{"compound": "S5 Se3 Sn3 V1", "space_group": "Cm", "method": "GGA-PBEsol", "formation energy from the elements [eV/atom]": -0.44}
{"compound": "Al13O20", "space_group": "C2/m", "method": "r2SCAN meta-GGA", "formation energy from the elements [eV/atom]": -3.18}
{"compound": "Cs(UO₂)₂(C₂O₄)₂(OH)·H₂O", "space_group": "P2₁/m", "method": "r2SCAN+U", "formation energy from the elements [eV/atom]": -1.97}
{"compound": "Ba1 Ge1 Li2 S3 Te1", "space_group": "Cm", "method": "r2SCAN+rVV10", "formation energy from the elements [eV/atom]": -1.33}
{"compound": "Bi2 Cu1 In1 O6", "space_group": "C2/m", "method": "r2SCAN+rVV10", "formation energy from the elements [eV/atom]": -1.26}
{"compound": "Ag1 Cr1 F2 O2", "space_group": "P2₁/m", "method": "r2SCAN+U", "formation energy from the elements [eV/atom]": -1.72}
{"compound": "Au1 Mg1 Sn2", "space_group": "Cmcm", "method": "revTPSS", "remark": "doubtful: it includes the strain energy of another functional's geometry", "formation energy from the elements [eV/atom]": -0.23}
{"compound": "Cl6 Cu1 Mn1 Tl2", "space_group": "I4/m", "method": "r2SCAN+U", "formation energy from the elements [eV/atom]": -1.20}
{"compound": "Sn1 Ti2", "space_group": "P6₃/mmc", "method": "r2SCAN+SOC", "formation energy from the elements [eV/atom]": -0.38}
{"compound": "AgSbS₂ (silver antimony sulfide)", "space_group": "P4₁22", "method": "r2SCAN meta-GGA", "formation energy from the elements [eV/atom]": -0.23, "experimental value": "AgSbS2 (phase not stated): formation enthalpy -103 kJ/mol, or -0.267 eV/atom (298 K, EMF)"}
{"compound": "Cu4 Ge4 Y3", "space_group": "Immm", "method": "r2SCAN+rVV10", "remark": "doubtful: it includes the strain energy of another functional's geometry", "formation energy from the elements [eV/atom]": -0.72}
{"compound": "Pb4 S3 Se3 Sn2", "space_group": "Cm", "method": "GGA-PBEsol", "formation energy from the elements [eV/atom]": -0.51}